Computed values

r2SCAN+rVV10 predicts that the dilute limit of Rh doping in romarchite (tin monoxide) (remark: it replaces Sn; with a chemical potential of 0.0 eV for the replaced atom) has a ΔH_sol (elemental solute reference) of 2.92 eV.
r²SCAN predicts that the dilute limit of Si doping in L12 YTl3 (remark: it replaces Tl; with a chemical potential of -0.07 eV for the replaced atom) has a ΔH_sol (elemental solute reference) of 0.49 eV.
r²SCAN predicts that the dilute limit of Bi doping in Cu7Ag [Fm-3m] (remark: it replaces Cu; with a chemical potential of 0.0 eV for the replaced atom) has a ΔH_sol (elemental solute reference) of 1.14 eV.
r²SCAN gives a dilute S solute in RhTe [P63/mmc] (remark: it replaces Te; with a chemical potential of -0.73 eV for the replaced atom) a ΔH_sol (elemental solute reference) of -0.19 eV.